Simulation summary

ZrAl3-type MnPd3 by LAK (remark: other calculations of this phase find no net moment) -> magnetic moment 5.04 μB per formula unit
Fe1 Li1 O6 Ti2 (R3, no. 146) by TASK (remark: not the ground state) -> magnetic moment 5.0 μB per formula unit
Ag2MgGaS4 (I-4) by r2SCAN meta-GGA -> magnetic moment 0.53 μB per formula unit
B1 Ca1 Ni4 (P6/mmm, no. 191) by r2SCAN meta-GGA -> magnetic moment 0.00 μB per formula unit
Co6 Ge6 V1 (P6/mmm, no. 191) by optB86b-vdW (remark: another spin order may be lower) -> magnetic moment 1.74 μB per formula unit
O4 Ti1 V1 (C222_1, no. 20) by r2SCAN meta-GGA -> magnetic moment 1.00 μB per formula unit
rock-salt SrS by r2SCAN meta-GGA -> magnetic moment 0.00 μB per formula unit
Mg3 Ru2 (P4_132, no. 213) by r2SCAN meta-GGA -> magnetic moment 0.00 μB per formula unit
Cl6 Rb2 Sb1 (P4/mmm, no. 123) by GGA-PBE -> magnetic moment 0.00 μB per formula unit
Re1 S4 Sn1 (P3m1, no. 156) by RPBE (remark: another spin order may be lower) -> magnetic moment 0.85 μB per formula unit
Ag1 Al1 Cl6 Ni1 (R3, no. 146) by r2SCAN meta-GGA (remark: the magnetic order is undecided) -> magnetic moment 2.00 μB per formula unit
K2Ni3Te4 (R-3m) by r2SCAN meta-GGA -> magnetic moment 0.00 μB per formula unit
Ag1 Ti1 (Pmma, no. 51) by LDA+SOC -> magnetic moment 0.49 μB per formula unit
NaLiNi2O4 (Imma) by PBE+U (remark: another spin order may be lower) -> magnetic moment 2.0 μB per formula unit
Al15 As4 Sb12 W1 (R3m, no. 160) by r2SCAN+rVV10 -> magnetic moment 0.00 μB per formula unit
Cr1 Mo1 O3 (R-3, no. 148) by HSE06 hybrid DFT -> magnetic moment 0.00 μB per formula unit
Al2 Ca1 O8 Si2 (P-3c1, no. 165) by PBE0 -> magnetic moment 0.00 μB per formula unit
C7 V8 (P4_332, no. 212) by r2SCAN meta-GGA -> magnetic moment 0.00 μB per formula unit
Cs1 F6 Ga1 V1 (P312, no. 149) by r2SCAN+U -> magnetic moment 0.00 μB per formula unit
Cu8 Ge1 S12 Sn3 (P1, no. 1) by B3LYP -> magnetic moment 0.00 μB per formula unit
C6 Ga4 Nb2 Ta7 (P2/m, no. 10) by GGA-PBEsol -> magnetic moment 0.00 μB per formula unit
Gd1 In5 Pt2 Sn2 (I-4m2, no. 119) by r2SCAN meta-GGA -> magnetic moment 0.00 μB per formula unit
As4 Ge1 Si1 Zn2 (I-4, no. 82) by r2SCAN meta-GGA -> magnetic moment 0.00 μB per formula unit
Rb4 Sn9 (I4mm, no. 107) by GGA-PBE -> magnetic moment 0.00 μB per formula unit